DFT results

1. tetragonal Ba3BiCa3GaO2 (No. 115): r2SCAN meta-GGA unit cell volume (10 atoms) 270.9 Å³, volume per atom 27.09 Å³
2. YCoGa (Pnma): r2SCAN meta-GGA volume of the conventional unit cell 218.3 Å³, number of formula units Z 4
3. Na2PdH3 (P4/mmm): HSE06 hybrid DFT unit cell volume (Z = 2) 190.6 Å³
4. tetragonal ordered Fe5Ga0.5Al2.5 (No. 97): r2SCAN meta-GGA cell volume 404.2 Å³, number of atoms in the cell 32
5. rhombohedral As2BrHSr4 (No. 166): DFT (PBEsol) unit cell volume (hexagonal axes, 24 atoms) 695.6 Å³
6. 4H-Au (No. 194): TM unit cell volume 68.45 Å³, number of atoms in the cell 4, volume per atom 17.11 Å³
7. wurtzite HgTe (P63mc): SevenNet-l3i5 (machine-learned potential) volume of the conventional unit cell (Z = 2) 148.1 Å³, volume per atom 37.02 Å³
8. hexagonal P7Rb3S25Ti3 (No. 173): r²SCAN+rVV10 conventional cell volume 1979 Å³, number of formula units Z 2, volume per atom 26.04 Å³
9. monoclinic Pb7S5Te2 (No. 12): PET-OMat-S (machine-learned potential) volume of the unit cell (Z = 2) 822.0 Å³
10. orthorhombic Al8Cu3Ti (No. 21): EAM (force field) (remark: doubtful: it relaxed to a cell whose proportions differ from the given one's by over 8%) unit-cell volume 404.0 Å³, number of atoms in the cell 24
11. rhombohedral Au2BaIn (No. 166): r²SCAN+rVV10 volume of the conventional unit cell (hexagonal axes) 326.1 Å³, number of formula units Z 3
12. cubic PtRuZnZr (No. 216): MS-B86bl unit-cell volume (Z = 4) 251.0 Å³, volume per atom 15.69 Å³
13. HfGe (Pnma): r2SCAN meta-GGA volume of the conventional unit cell 145.2 Å³, number of atoms in the cell 8
14. BeCuGaS3 (Cc): MACE-MPA-0+D3(BJ) (machine-learned potential) unit cell volume (24 atoms) 402.4 Å³
15. cubic Ca4Co3H12 (No. 229): r2SCAN meta-GGA unit cell volume 345.8 Å³, number of formula units Z 2
16. orthorhombic Hg2O4Si (No. 70): MACE-MPA-0+D3(BJ) (machine-learned potential) cell volume (56 atoms) 817.0 Å³, volume per atom 14.59 Å³